Computed values

C26H12N4S2 (space group P-1) was studied in r2SCAN+rVV10 shifted to the HSE06 gap, where its lowest photon energy with direct absorption coefficient α_dir ≥ 10 μm⁻¹ equals 1.61 eV and its ideal solar conversion efficiency of a 0.5 micron thick PV cell without phonon-assisted absorption equals 26.6 %. Within r2SCAN shifted to the HSE06 gap, Fr2RbIrF6 (francium rubidium iridium fluoride) (space group Fm-3m) is found to have a lowest photon energy with direct absorption coefficient α_dir ≥ 10 μm⁻¹ of 8.74 eV, an α_direct at λ = 589 nm of 0.00 per μm and an ideal solar conversion efficiency of a 0.5 micron thick PV cell without phonon-assisted absorption of 0.0 %. MnF2 (space group Pa-3) was studied in r2SCAN+U shifted to the HSE06 gap, where its lowest photon energy with direct absorption coefficient α_dir ≥ 10 μm⁻¹ equals 6.72 eV, its α_direct at λ = 589 nm equals 0.00 per μm and its ideal solar conversion efficiency of a 0.5 micron thick PV cell without phonon-assisted absorption equals 0.0 %. Within r2SCAN shifted to the HSE06 gap + SOC, bismuth silicon oxide (Bi12SiO20) (space group I23) is found to have a lowest photon energy with direct absorption coefficient α_dir ≥ 10 μm⁻¹ of 3.88 eV, an α_direct at λ = 589 nm of 0.00 per μm and an ideal solar conversion efficiency of a 0.5 micron thick PV cell without phonon-assisted absorption of 1.3 %. Cs2TlIrBr6 (space group Fm-3m) was studied in r2SCAN+rVV10 shifted to the HSE06 gap, where its lowest photon energy with direct absorption coefficient α_dir ≥ 10 μm⁻¹ equals 3.39 eV, its α_direct at λ = 589 nm equals 0.00 per μm and its ideal solar conversion efficiency of a 0.5 micron thick PV cell without phonon-assisted absorption equals 5.6 %. Fr2RbYF6 (francium rubidium yttrium fluoride) (space group Fm-3m) was studied in r2SCAN shifted to the HSE06 gap, where its lowest photon energy with direct absorption coefficient α_dir ≥ 10 μm⁻¹ equals 9.15 eV, its α_direct at λ = 589 nm equals 0.00 per μm and its ideal solar conversion efficiency of a 0.5 micron thick PV cell without phonon-assisted absorption equals 0.0 %. Within r2SCAN shifted to the HSE06 gap, Zn4P6N12Te (space group I-43m) is found to have a lowest photon energy with direct absorption coefficient α_dir ≥ 10 μm⁻¹ of 5.98 eV, an α_direct at λ = 589 nm of 0.00 per μm and an ideal solar conversion efficiency of a 0.5 micron thick PV cell without phonon-assisted absorption of 0.0 %. Within r2SCAN+rVV10 shifted to the HSE06 gap, FrCaBr3 (space group Pm-3m) is found to have a lowest photon energy with direct absorption coefficient α_dir ≥ 10 μm⁻¹ of 6.19 eV, an α_direct at λ = 589 nm of 0.00 per μm and an ideal solar conversion efficiency of a 0.5 micron thick PV cell without phonon-assisted absorption of 0.0 %. Within r2SCAN+rVV10 shifted to the HSE06 gap, face-centered cubic argon is found to have a lowest photon energy with direct absorption coefficient α_dir ≥ 10 μm⁻¹ of 10.91 eV, an α_direct at λ = 589 nm of 0.00 per μm and an ideal solar conversion efficiency of a 0.5 micron thick PV cell without phonon-assisted absorption of 0.0 %. Within r2SCAN shifted to the HSE06 gap, Cs2LiYF6 (space group Fm-3m) is found to have a lowest photon energy with direct absorption coefficient α_dir ≥ 10 μm⁻¹ of 9.97 eV, an α_direct at λ = 589 nm of 0.00 per μm and an ideal solar conversion efficiency of a 0.5 micron thick PV cell without phonon-assisted absorption of 0.0 %. Within r2SCAN shifted to the HSE06 gap, pyrochlore holmium stannate is found to have a lowest photon energy with direct absorption coefficient α_dir ≥ 10 μm⁻¹ of 5.75 eV, an α_direct at λ = 589 nm of 0.00 per μm and an ideal solar conversion efficiency of a 0.5 micron thick PV cell without phonon-assisted absorption of 0.0 %.